- MgAl2TeSe3 (P1), T = 300 K: r2SCAN+rVV10 lattice thermal conductivity within one 100 nm grain (a) 3.4 W/(m K), lattice thermal conductivity within one 100 nm grain (b) 3.6 W/(m K), lattice thermal conductivity within one 100 nm grain (c) 4.4 W/(m K)
- ordered Ge0.5Si0.5O2 (I-4): an optimally tuned hybrid (PBE-based, with a spin-orbit correction) calculated excess of the least direct gap over the band gap, by the optimally tuned hybrid 0.09 eV
- ordered MnGa0.5Al0.5 (P4/mmm): DFT (r2SCAN) states at the Fermi level per eV per atom of its element (Mn 3d) 0.41, states at the Fermi level per eV per atom of its element (Ga 4s) 0.007, states at the Fermi level per eV per atom of its element (Ga 4p) 0.20, states at the Fermi level per eV per atom of its element (Al 3p) 0.20
- Cs3Ce2SnS6 (C2/m): r2SCAN+rVV10 mean Bader basin volume (Cs) 36.6 Å³, mean Bader basin volume (Ce) 19.7 Å³, mean Bader basin volume (Sn) 23.6 Å³, mean Bader basin volume (S) 32.3 Å³